formula & space group & system & theory & WF [eV] \\
\hline
MgPt2In & - & (100) film, about 8 Å thick ({110} on the underlying tetragonal axes), with Al for the outermost In & r2SCAN meta-GGA & 4.36 \\
MoSb2S & C2/m & (401) surface, ending in SbS over Mo & r2SCAN meta-GGA & 4.53 \\
SrPdSi3(001) slab & I4mm, No. 107 & terminated by a half-occupied layer of Sr, with Pd beneath & r2SCAN meta-GGA & 1.95 \\
Ag2CuSnSe4(100) slab & I-4, No. 82 & film thickness 5.9 Å & r2SCAN meta-GGA & 5.20 \\
CeCuAl(0001) slab & P-62m, No. 189 & Cu2Al3-terminated, with Ce3Cu beneath & r2SCAN meta-GGA & 4.34 \\
Cu2HgSnTe3S(110) slab & Cm, No. 8 & Hg-terminated, with Te beneath & r²SCAN+rVV10 & 4.94 \\
Hf2Ir(112) slab & Pnma, No. 62 & - & r2SCAN meta-GGA & 4.01 \\
CaAu2Zn3 & P6/mmm & (30-31) surface & r2SCAN meta-GGA & 3.77 \\
HfCoSi3(010) slab & Cmmm, No. 65 & film thickness 10.2 Å & BEEF-vdW & 5.30 \\
γ-trititanium pentaoxide(001) slab & - & O-terminated, with Ti and O beneath & r2SCAN meta-GGA & 3.72 \\
hexagonal iron monogermanide(10-10) slab & - & - & r2SCAN meta-GGA & 4.55 \\
orthorhombic palladium monosilicide(110) slab & - & film thickness 7.3 Å & rev-vdW-DF2 & 4.73 \\
Fe4AgAl5(001) slab & P4/mmm, No. 123 & Al-terminated, with Fe and Al beneath & r2SCAN meta-GGA & 3.24 \\
Hf2Te3(0001) slab & R-3, No. 148 & - & r²SCAN+rVV10 & 3.51 \\
MgNi2Ga & - & (110)-oriented slab, around 8 angstroms thick, outermost gallium swapped out for indium & mBEEF & 4.30 \\
FePd3(100) slab & I4/mmm, No. 139 & film thickness 5.8 Å & HSE06 hybrid DFT & 4.64 \\
RuPtNi2Al2(110) slab & P4mm, No. 99 & film thickness 9.9 Å & r²SCAN+rVV10 & 5.01 \\
YCoC(001) slab & Pmmm, No. 47 & - & r2SCAN meta-GGA & 2.86 \\
La3AlO & Pm-3m & (110) surface, ending in LaAlO over 2 La & r²SCAN+rVV10 & 2.64 \\
Ti3Si(100) slab & P42/n, No. 86 & - & r2SCAN meta-GGA & 3.86 \\
C45H27EuO6(010) slab & P1, No. 1 & H-terminated, with H, H, a half-occupied layer of C, a half-occupied layer of C, H, C, C, C (out of HC) and C beneath & r²SCAN+rVV10 & 4.26 \\
TaPt3(010) slab & Pmmn, No. 59 & terminated by a half-occupied layer of TaPt, with 2 Pt beneath & r2SCAN meta-GGA & 4.64 \\
Sn3Se4(20-1) slab & C2/m, No. 12 & Se-terminated, with Sn beneath & r²SCAN+rVV10 & 4.87 \\
Sc2SnN & R-3m & (11-20) surface, 6.5 Å film & DFT (PBEsol) & 3.19 \\
SrMg5(30-31) slab & P6/mmm, No. 191 & - & r2SCAN meta-GGA & 3.30 \\
Y8Si11 & Imm2 & (013) surface, ending in half a plane of Si over Y and Si & r2SCAN meta-GGA & 3.76 \\
Heusler Ni2MnSn & Fm-3m & (100) surface, ending in 2 Ni over MnSn & r2SCAN meta-GGA & 4.37 \\
LaMgZn2(111) slab & Fm-3m, No. 225 & terminated by a half-occupied layer of Mg, with Zn beneath & r2SCAN meta-GGA & 3.69 \\
La3Sn(110) slab & Pm-3m, No. 221 & - & r2SCAN meta-GGA & 2.82 \\
UCr2Al20(110) slab & Fd-3m, No. 227 & terminated by 2 Al, with 5 Al beneath & r2SCAN meta-GGA & 4.36 \\
Hf2RuAl3 & P63/mmc & (10-10) surface, 13.6 Å film & DFT (PBEsol) & 3.84 \\
HfAu & P4/nmm & (101) surface, ending in Hf over Hf & r2SCAN meta-GGA & 3.70 \\